Calculated properties

| Crystal | Space group | Case | Functional | Remark | Result |
|---|---|---|---|---|---|
| InLa$_5$Se$_4$ | I4/m, tetragonal | +2% axial strain in the [110] direction | DFT (PBEsol) | - | V/N 28.8 A^3/atom |
| LiO$_2$Sm | P2$_1$/c, monoclinic | - | r2SCAN meta-GGA | - | C$_{46}$ 1.4 GPa |
| CoSF | P2/m | at 300 K | r2SCAN meta-GGA | - | 50% quantile of the κ$_L$-weighted phonon frequency distribution 90 1/cm; 90% quantile of the κ$_L$-weighted phonon frequency distribution 210 1/cm |
| LaMg$_{11}$Pd | C2/m, monoclinic | - | r2SCAN meta-GGA | - | unscreened Drude ħω_p 3.92 eV; minimum Drude plasma frequency over polarization directions 3.40 eV; lowest plasmon excitation energy 11.10 eV; −Re(ε)/Im(ε) at a wavelength of 633 nm 1.1; solar absorptance of an opaque sample 26 %; luminous transmittance of a 10 nm thick film 26 % |
| ordered WS₀.₅Se₀.₅Te | P3m1, trigonal | - | rev-vdW-DF2 | - | c$_{33}$ 49.87 GPa; c$_{44}$ 17.23 GPa; Poisson's ratio (Voigt–Reuss–Hill average) 0.197 |
| Cr$_5$RbS$_8$ | C2/m, monoclinic | - | r2SCAN meta-GGA | - | frequency of the highest phonon mode 388 1/cm; highest LO phonon frequency at Γ 383 1/cm; centroid of the phonon DOS 239 1/cm; Debye temperature θ$_D$ from the average phonon frequency 458 K; maximum phonon gap 0 1/cm; E$_{ZPE}$ 44.4 meV per atom |
| CrVO4-type InPO4 | Cmcm | electrons | HSE06+SOC | - | Seebeck coefficient α for a doping density of 1e+18/cm³ at 900 K -513 uV/K; Seebeck coefficient α for a doping density of 1e+19/cm³ at 900 K -317 uV/K; Seebeck coefficient α for a doping density of 1e+20/cm³ at 900 K -139 uV/K |
| AuSn/6H-SiC (0001) interface | - | - | r2SCAN with HSE06 band edges | this method failed its lab check | barrier height Φ$_{Bn}$ 1.25 eV; barrier height Φ$_{Bp}$ 1.66 eV |